DFT results

| formula | space group | case | functional | remark | result |
|---|---|---|---|---|---|
| monoclinic ZrTiN2 | C2/m | - | WC | - | density of electronic states g(E) within roughly 0.2 eV on either side of the Fermi level 0.408 states/eV per atom |
| half-Heusler titanium cobalt antimonide | - | (110) face, terminated by TiCoSb over TiCoSb | r2SCAN | - | γ_surf 1.92 J/m^2 |
| monoclinic Rb2K3IrO6 | C2/m | - | r2SCAN | - | abs(m_spin) on Ir (SOC) 0.68 μ_B |
| cubic Cs4TlMn3Br12 | Im-3m | - | r2SCAN+U+rVV10 | - | maximum sphere-projected spin moment 4.43 μ_B |
| orthorhombic Pr3Tb3Al2Br6 | Fmmm | - | vdW-DF2 | - | mean atomic volume 32.7 Å³/atom |
| AcNi2As2 | Pnma | - | r2SCAN | - | magnetic moment per atom 0.00 μ_B/atom |
| orthorhombic TlSH | Cmcm | - | r2SCAN | - | per-atom electron population of the occupied Tl(6s) states 1.9; normalized first moment of the occupied Tl 6s projected density of states about the VBM -5.00 eV; per-atom electron population of the occupied Tl(6p) states 0.9; per-atom electron population of the occupied H(1s) states 0.5; normalized first moment of the occupied H 1s projected density of states about the VBM -5.59 eV; per-atom electron population of the occupied S(3p) states 4.6 |
| hexagonal Zr2TaB6 | P6/mmm | - | r2SCAN | - | N(E_F) including spin-orbit coupling 0.20 per eV per atom; cohesive energy per atom with spin-orbit coupling (SOC) 7.14 eV/atom |
| cubic boron nitride | - | nearest-neighbor C(B)–C(B) pair | HSE06 | - | binding energy of the complex for p-type limit, E_F = E_v (isolated defects minus complex) -0.81 eV; binding energy of the complex for E_F = E_v + E_g/2 (isolated defects minus complex) -0.81 eV; binding energy of the complex for neutral defects (isolated defects minus complex) 1.79 eV |
| tetragonal Zr2AuGe2 | P4/mbm | - | HSE06 | - | density of electronic states g(E) within roughly 0.2 eV on either side of the Fermi level 0.290 states/eV per atom |
| SrCu2Al | P63/mmc | (10-13) surface | PBEsol | - | γ_surf 1.07 J/m^2 |
| rhombohedral LaZr3F15 | R3m | - | r2SCAN | - | energy above hull (E_hull) 23 meV/atom; crystal binding energy relative to isolated atoms 5.92 eV/atom; ρ 4.20 g/cm^3 |
| orthorhombic Sr4GeSi3 | Pmm2 | - | r2SCAN | metallic, and in good metals electrons carry most of the heat | K/μ 1.38; longitudinal sound velocity 4.88 km/s; transverse acoustic velocity 2.96 km/s; mean sound speed 3.28 km/s; Debye temperature 321 K; minimum lattice thermal conductivity 0.65 W/m·K |
| Rb2PuBr6 | Fm-3m | - | r2SCAN+U | - | energy above hull (E_hull) 0.0 meV/atom; ρ 4.48 g/cm^3 |
| Sc3FeRh2 | P4/mmm | - | r2SCAN | - | density of electronic states g(E) within roughly 0.2 eV on either side of the Fermi level 0.692 states/eV per atom; spin polarization around the Fermi energy -45.66 %; highest spin moment of any atom 2.517 μ_B |
| orthorhombic Nb4AsP3 | Pmm2 | neutral point defect V(As) (site 1 of 2), 32-site supercell, all Δμ = 0 relative to the elemental phases | r2SCAN | doubtful | formation energy E_f 3.81 eV |
| Y3Sc4S8 | C2/m | - | r2SCAN | metallic, and in good metals electrons carry most of the heat | K/μ 1.56; longitudinal sound velocity 6.57 km/s; transverse acoustic velocity 3.87 km/s; mean sound speed 4.29 km/s; Debye temperature 466 K; minimum lattice thermal conductivity 1.1 W/m·K |
| GaAs0.4375P0.375Sb0.1875/Ge heterojunction (substrate: GaAs(110)) | - | - | HSE06 + SOC | - | valence band discontinuity ΔE_v (positive if higher in GaAs0.4375P0.375Sb0.1875) -0.467 eV; calculated band gap of GaAs0.4375P0.375Sb0.1875 1.389 eV; calculated band gap of Ge 0.711 eV |
| tetragonal V2Ir3Ga | P4/mmm | - | LAK | - | formation enthalpy -0.59 eV/atom |
| Pb3O4 | P42/mbc | Ag substituting for Pb (6-fold site), 1 in 12 | SevenNet-l3i5 (machine-learned potential) | - | ΔE_sub 3.22 eV |
| triclinic Cr6CN3 | P1 | - | r2SCAN | - | elastic constant C45 16.3 GPa; elastic constant C46 2.3 GPa; elastic constant C56 -24.4 GPa |
| tetragonal Rb4SiTe4 | P4_2/nmc | - | r2SCAN+rVV10 | - | rms thermal displacement of Rb atoms parallel to c at 298 K 0.190 angstrom; rms displacement of Rb perpendicular to c at 298 K 0.179 angstrom; rms thermal displacement of Si atoms parallel to c at 298 K 0.146 angstrom; rms displacement of Si perpendicular to c at 298 K 0.137 angstrom; rms thermal displacement of Te atoms parallel to c at 298 K 0.176 angstrom; rms displacement of Te perpendicular to c at 298 K 0.162 angstrom |
| CaY2O4 | Fd-3m | - | HSE06 | - | calculated electronic band gap 5.81 eV |
| orthorhombic IrPTe | Pbca | point defect V(Ir), growth conditions giving the lowest defect formation energy | r2SCAN with HSE06 band edges | further charges may be stable | formation energy ΔE_f with the Fermi level at the center of the bandgap 3.61 eV |